Mg2CdC3N6 in #12 by DFT (PBEsol) → unit cell volume (24 atoms) 277.2 Å³
SrAuO2 in C2/m by rVV10 → unit cell volume (16 atoms) 261.6 Å³
MoWS3 in #6 by GFN1-xTB (tight binding) → cell volume V 174.6 Å³, number of formula units Z 2
AlGaTe2 in #129 by PET-OMat-S (machine-learned potential) → unit cell volume 205.2 Å³, number of atoms in the cell 8
V2W in P-3m1 by DFT (PBEsol) → conventional cell volume (Z = 1) 41.59 Å³, volume per atom 13.86 Å³
antiperovskite Sr3SnO by HSE06 hybrid DFT → unit cell volume 138.1 Å³, number of atoms in the cell 5, volume per atom 27.62 Å³
KRbCdSnCl6 in R3 by PET-OMAD-S (machine-learned potential) → unit cell volume (hexagonal axes, 30 atoms) 875.7 Å³
VMnAu2 in #99 by r2SCAN meta-GGA → volume of the conventional unit cell 65.00 Å³, number of formula units Z 1
K2CaCdAs2 in #72 by HSEsol → unit cell volume (Z = 4) 709.0 Å³
CsCl-type AlRu by DFT-LDA → unit cell volume (Z = 1) 25.83 Å³
TaCrAlC in #164 by MACE-MPA-0 (machine-learned potential) → unit cell volume (Z = 2) 104.1 Å³
PtIrF8 in P2 by r2SCAN meta-GGA → unit cell volume 129.6 Å³, number of formula units Z 1, volume per atom 12.96 Å³
KHgF in P4/nmm by HSE06 hybrid DFT (remark: doubtful: it relaxed to a cell whose proportions differ from the given one's by over 8%) → unit cell volume (Z = 2) 163.1 Å³, volume per atom 27.19 Å³
NbV in #221 by DFT (PBE) → conventional cell volume (2 atoms) 31.76 Å³
marcasite FeS2 in #58 by DFT-LDA → volume of the unit cell 76.35 Å³, number of atoms in the cell 6
Zn4ZrBi2As2 in #123 by DFT (PBEsol) → cell volume 201.8 Å³, number of formula units Z 1